According to r2SCAN, Ca<sub>2</sub>Au<sub>4</sub>Zn<sub>3</sub> (Cmce, no. 64) has a calculated bandgap energy of 0.0 eV.
According to r2SCAN, KLaNiN<sub>2</sub> (P2/m, no. 10) has a calculated bandgap energy of 0.0 eV.
According to r2SCAN+rVV10, AlO(OH) (Cmc21) has a calculated bandgap energy of 6.2 eV.
According to r2SCAN, K<sub>5</sub>OsO<sub>6</sub> (C2/m, no. 12) has a calculated bandgap energy of 0.2 eV.
According to DD-r2SCANH, Tb2PbTe4 (P2/m) (remark: 4f levels left out) has a calculated bandgap energy of 1.8 eV. Experimentally, Tb2PbTe4 (phase not stated) has a band gap of 0.49 eV.
According to HSE06, C<sub>7</sub>H<sub>10</sub>OS<sub>4</sub>Si (P-1, no. 2) has a calculated bandgap energy of 3.8 eV.
According to PBEsol+D3(BJ), C<sub>6</sub>N<sub>4</sub> (P2<sub>1</sub>/c, no. 14) (at p = 6 GPa) has a calculated bandgap energy of 1.7 eV.
At the HSE06 level, C13H10AgF3N4O3S (P-1) shows a calculated bandgap energy of 2.7 eV.